Simulation summary

r2SCAN + spin-orbit coupling run on Cs2RuCl6 in Fm-3m finished: magnetic anisotropy constant = 0.19 MJ/m³, magnetic anisotropy energy = 0.30 meV per magnetic atom
r2SCAN + spin-orbit coupling run on V2MnGa2 in C2/m finished: magnetic anisotropy constant = 0.43 MJ/m³, magnetic anisotropy energy = 0.062 meV per magnetic atom
r2SCAN + spin-orbit coupling run on Cr3Rh4Si in I4/mmm, no. 139 finished: magnetic anisotropy constant = -2.35 MJ/m³, magnetic anisotropy energy = -0.52 meV per magnetic atom
r2SCAN + spin-orbit coupling run on double perovskite Cs2NaFeCl6 in Fm-3m finished: magnetic anisotropy constant = -0.012 MJ/m³, magnetic anisotropy energy = -0.020 meV per magnetic atom
r2SCAN + spin-orbit coupling run on Hf2Co3Ga in P63/mmc, no. 194 finished: magnetic anisotropy constant = -2.31 MJ/m³, magnetic anisotropy energy = -0.41 meV per magnetic atom
r2SCAN + spin-orbit coupling run on WFeNi2 in I4/mmm, no. 139 finished: magnetic anisotropy constant = 8.35 MJ/m³, magnetic anisotropy energy = 2.5 meV per magnetic atom, magnetic anisotropy field = 49 T, magnetic hardness parameter = 7.63, bound on the energy product = 36 kJ/m³, spin magnetisation = 0.42 T
r2SCAN + spin-orbit coupling run on MnCo2PtN in P4/mmm, no. 123 finished: magnetic anisotropy constant = -6.88 MJ/m³, magnetic anisotropy energy = -0.81 meV per magnetic atom, spin magnetisation = 1.51 T
r2SCAN + spin-orbit coupling run on RaLaZnRuO6 in Cm finished: magnetic anisotropy constant = 0.26 MJ/m³, magnetic anisotropy energy = 0.21 meV per magnetic atom
r2SCAN + spin-orbit coupling run on Mo2CoNi6 in C2/m, no. 12 finished: magnetic anisotropy constant = 0.25 MJ/m³
r2SCAN + spin-orbit coupling run on NbCrPd6 in P4/mmm, no. 123 finished: magnetic anisotropy constant = 0.21 MJ/m³, magnetic anisotropy energy = 0.16 meV per magnetic atom
r2SCAN + spin-orbit coupling run on Sr2Co5B4 in Fmmm finished: magnetic anisotropy constant = 0.028 MJ/m³, magnetic anisotropy energy = 0.0076 meV per magnetic atom
r2SCAN + spin-orbit coupling run on NiPt in Pmmn, no. 59 finished: magnetic anisotropy constant = 6.86 MJ/m³, magnetic anisotropy energy = 1.1 meV per magnetic atom, magnetic anisotropy field = 31 T, magnetic hardness parameter = 5.22, bound on the energy product = 63 kJ/m³, spin magnetisation = 0.56 T [measured: NiPt (disordered, Fm-3m): saturation moment per atom 0.25 μB (disordered, vibrating sample magnetometer)]
r2SCAN + spin-orbit coupling run on Cs2CrS3 in Cmce, no. 64 finished: magnetic anisotropy constant = 0.031 MJ/m³, magnetic anisotropy energy = 0.038 meV per magnetic atom, spin magnetisation = 0.12 T
r2SCAN + spin-orbit coupling run on Li3Mn2ZrSe6 in C2/m, no. 12 finished: magnetic anisotropy constant = 0.037 MJ/m³, magnetic anisotropy energy = 0.028 meV per magnetic atom, spin magnetisation = 0.44 T
r2SCAN + spin-orbit coupling run on W4Cr9 in R-3m finished: magnetic anisotropy constant = -3.67 MJ/m³, magnetic anisotropy energy = -1.9 meV per magnetic atom
r2SCAN + spin-orbit coupling run on Y6CoBi2 in P-62m, no. 189 finished: magnetic anisotropy constant = -0.0062 MJ/m³, magnetic anisotropy energy = -0.0097 meV per magnetic atom, spin magnetisation = 0.16 T
r2SCAN + spin-orbit coupling run on CrCoSi in Pnma, no. 62 finished: magnetic anisotropy constant = 0.045 MJ/m³, magnetic anisotropy energy = 0.010 meV per magnetic atom
r2SCAN + spin-orbit coupling run on Fe3O4F2 in C2/m, no. 12 finished: magnetic anisotropy constant = 0.49 MJ/m³, magnetic anisotropy energy = 0.098 meV per magnetic atom
r2SCAN + spin-orbit coupling run on LiCrP2Se6 in C2, no. 5 finished: magnetic anisotropy constant = 0.054 MJ/m³, magnetic anisotropy energy = 0.077 meV per magnetic atom, spin magnetisation = 0.15 T
r2SCAN + spin-orbit coupling run on MgMn2Pd5 in I4/mmm finished: magnetic anisotropy constant = -0.21 MJ/m³
r2SCAN + spin-orbit coupling run on KMnScS3 in Cmcm, no. 63 finished: magnetic anisotropy constant = 0.063 MJ/m³, magnetic anisotropy energy = 0.055 meV per magnetic atom
r2SCAN + spin-orbit coupling run on V2ZnAl in P4/mmm, no. 123 finished: magnetic anisotropy constant = 0.31 MJ/m³, magnetic anisotropy energy = 0.055 meV per magnetic atom
r2SCAN + spin-orbit coupling run on Fe2Pd8Si in C2/m, no. 12 finished: magnetic anisotropy constant = 0.41 MJ/m³, magnetic anisotropy energy = 0.20 meV per magnetic atom, magnetic anisotropy field = 1.7 T, magnetic hardness parameter = 1.20, bound on the energy product = 71 kJ/m³, spin magnetisation = 0.60 T
r2SCAN + spin-orbit coupling run on TaMoCo6 in P-6m2, no. 187 finished: magnetic anisotropy constant = 1.48 MJ/m³, magnetic anisotropy energy = 0.14 meV per magnetic atom
r2SCAN + spin-orbit coupling run on Ti3Fe8In in R3m, no. 160 finished: magnetic anisotropy constant = -0.12 MJ/m³, magnetic anisotropy energy = -0.014 meV per magnetic atom, spin magnetisation = 1.06 T
r2SCAN + spin-orbit coupling run on ZrCo2Ga5 in I4/mmm, no. 139 finished: magnetic anisotropy constant = -0.17 MJ/m³, magnetic anisotropy energy = -0.062 meV per magnetic atom, spin magnetisation = 0.08 T
r2SCAN + spin-orbit coupling run on Fe2CoPtN in P4/mmm, no. 123 finished: magnetic anisotropy constant = -4.05 MJ/m³, magnetic anisotropy energy = -0.47 meV per magnetic atom, spin magnetisation = 1.60 T
r2SCAN + spin-orbit coupling run on Nb2Co3Zn in P63/mmc, no. 194 finished: magnetic anisotropy constant = -1.59 MJ/m³, magnetic anisotropy energy = -0.27 meV per magnetic atom, spin magnetisation = 0.93 T
r2SCAN + spin-orbit coupling run on V6ZnAl5 in Immm, no. 71 finished: magnetic anisotropy constant = 0.14 MJ/m³, magnetic anisotropy energy = 0.025 meV per magnetic atom
r2SCAN + spin-orbit coupling run on MoMn5Co6 in Immm, no. 71 finished: magnetic anisotropy constant = 0.048 MJ/m³, magnetic anisotropy energy = 0.0039 meV per magnetic atom, spin magnetisation = 1.88 T
r2SCAN + spin-orbit coupling run on AgCr2S4 in P2/m finished: magnetic anisotropy constant = 0.067 MJ/m³, magnetic anisotropy energy = 0.027 meV per magnetic atom, magnetic anisotropy field = 0.36 T, magnetic hardness parameter = 0.63, bound on the energy product = 42 kJ/m³, spin magnetisation = 0.46 T
r2SCAN + spin-orbit coupling run on Zr5Fe6Al in Immm, no. 71 finished: magnetic anisotropy constant = 0.013 MJ/m³, spin magnetisation = 0.46 T